At the DFT-PBEsol level, NbAgAu3 (space group Cm) shows a cell volume V (Z = 2) of 168.9 Å³.

At the DFT-PBEsol level, LaWN₂ (space group P4/mmm) shows a cell volume V (4 atoms) of 55.91 Å³.

At the EAM (force field) level, TaMo₇ (space group C2/m) shows a cell volume V (Z = 2) of 253.7 Å³ and a volume per atom of 15.85 Å³.

At the DFT-PBEsol level, TaVO₄ (space group Cmmm) shows a cell volume V of 130.8 Å³ and a number of formula units Z of 2.

At the DFT-PBEsol level, Ti5Ge3 (space group P63/mcm) shows a cell volume V (Z = 2) of 250.9 Å³ and a volume per atom of 15.68 Å³.

At the DFT-r2SCAN level, In₃P₂As (space group Pmn2₁) shows a cell volume V of 319.4 Å³ and a number of formula units Z of 2.

According to rev-vdW-DF2, NbSiCSn (space group Pmm2) has a cell volume V (Z = 1) of 67.85 Å³.

According to DFT-r2SCAN, CoNiSi4 (space group P4/mmm) has a cell volume V (6 atoms) of 75.86 Å³.